[r2SCAN] tetragonal ZnNbF6 in No. 87: magnetization M = 0.00 Bohr magnetons per atom
[r2SCAN] NiCr2SnO6 in R3, +1.5% biaxial strain in the (11-20) plane, other dimensions held: magnetization M = 0.40 Bohr magnetons per atom
[r2SCAN] cubic MnFeRuAl in No. 216: magnetization M = 0.00 Bohr magnetons per atom
[r2SCAN+U] rhombohedral AgNiF3 in No. 167: magnetization M = 0.00 Bohr magnetons per atom
[PBEsol] orthorhombic Ca2MnSe3 in No. 63, magnetic moments reversed on every other (001) plane: magnetization M = 0.00 Bohr magnetons per atom
[r2SCAN+U] tetragonal ZnNiFeF6 in No. 102: magnetization M = 0.22 Bohr magnetons per atom
[SOGGA] CrC in Fm-3m, +1.6% biaxial strain in the (110) plane: magnetization M = 0.38 Bohr magnetons per atom
[r2SCAN+rVV10] triclinic YAl3Se6 in No. 1: magnetization M = 0.00 Bohr magnetons per atom
[r2SCAN] tetragonal BiMnPa2O8 in No. 82: magnetization M = 0.33 Bohr magnetons per atom
[r2SCAN] monoclinic MnNb4C2S4 in No. 10: magnetization M = 0.00 Bohr magnetons per atom
[rVV10] VClBr3 in Pmn21: magnetization M = 0.20 Bohr magnetons per atom
[r2SCAN] Fe3CoPt4 in C2/m: magnetization M = 1.61 Bohr magnetons per atom
[r2SCAN] tetragonal Hf4AlP in No. 97: magnetization M = 0.00 Bohr magnetons per atom
[TASK] hexagonal CsVCl3 in No. 194: magnetization M = 0.60 Bohr magnetons per atom
[r2SCAN] Ti6MnAl2 in P-62m: magnetization M = 0.00 Bohr magnetons per atom
[r2SCAN] AlW4Se8 in F-43m: magnetization M = 0.08 Bohr magnetons per atom